{"formula": "Cu3As", "sg": "P63/mmc", "xc": "r2SCAN+rVV10", "shear modulus [GPa]": 32, "E [GPa]": 88}
{"formula": "BaMg2(PO4)2", "sg": "P-3", "xc": "r²SCAN", "shear modulus [GPa]": 25.4, "E [GPa]": 68.3, "Poisson's coefficient ν": 0.35, "density ρ [g cm⁻³]": 3.13, "hydrostatic bulk modulus [GPa]": 73.3, "universal anisotropy index A^U": 0.30}
{"formula": "tetragonal Sr2Ni4Ga3Sn", "sg": "P-4m2", "xc": "r²SCAN", "shear modulus [GPa]": 31.3, "E [GPa]": 83.6, "Poisson's coefficient ν": 0.34, "density ρ [g cm⁻³]": 6.68, "hydrostatic bulk modulus [GPa]": 85.0, "universal anisotropy index A^U": 0.43}
{"formula": "tetragonal MnRh6Cu", "sg": "P4/mmm", "xc": "r²SCAN", "shear modulus [GPa]": 107, "E [GPa]": 278, "Poisson's coefficient ν": 0.30, "density ρ [g cm⁻³]": 11.3, "hydrostatic bulk modulus [GPa]": 230, "universal anisotropy index A^U": 0.61}
{"formula": "orthorhombic BaAuC8", "sg": "Pmmm", "xc": "r2SCAN+rVV10", "shear modulus [GPa]": 74, "E [GPa]": 183}
{"formula": "orthorhombic HfTi2N4", "sg": "Cmcm", "xc": "r²SCAN", "shear modulus [GPa]": 169, "E [GPa]": 418, "Poisson's coefficient ν": 0.24, "density ρ [g cm⁻³]": 7.62, "hydrostatic bulk modulus [GPa]": 263, "universal anisotropy index A^U": 0.31}
{"formula": "Rb2U3O8(IO3)4", "sg": "P-1", "xc": "r²SCAN", "shear modulus [GPa]": 15.6, "E [GPa]": 37.6, "Poisson's coefficient ν": 0.21, "density ρ [g cm⁻³]": 5.67, "hydrostatic bulk modulus [GPa]": 18.1, "universal anisotropy index A^U": 2.4}
{"formula": "trigonal BaTa2Se6", "sg": "P-31m", "xc": "r2SCAN+rVV10", "shear modulus [GPa]": 8.3, "E [GPa]": 23.4, "Poisson's coefficient ν": 0.40, "density ρ [g cm⁻³]": 6.09, "hydrostatic bulk modulus [GPa]": 33.1, "universal anisotropy index A^U": 22}
{"formula": "trigonal Ti3O", "sg": "P-31c", "xc": "r²SCAN", "shear modulus [GPa]": 53, "E [GPa]": 144}
{"formula": "monoclinic VPdAu", "sg": "C2/c", "xc": "r²SCAN", "shear modulus [GPa]": 62, "E [GPa]": 164}
{"formula": "La4Bi2AsTe", "sg": "P2/m", "xc": "r2SCAN+rVV10", "shear modulus [GPa]": 33.9, "E [GPa]": 85.5, "Poisson's coefficient ν": 0.26, "density ρ [g cm⁻³]": 7.21, "hydrostatic bulk modulus [GPa]": 59.7, "universal anisotropy index A^U": 1.7}
{"formula": "tetragonal Sr3Ag2Fe2O5Se2", "sg": "I4/mmm", "xc": "r²SCAN", "shear modulus [GPa]": 45.3, "E [GPa]": 117, "Poisson's coefficient ν": 0.29, "density ρ [g cm⁻³]": 6.10, "hydrostatic bulk modulus [GPa]": 88.8, "universal anisotropy index A^U": 0.83}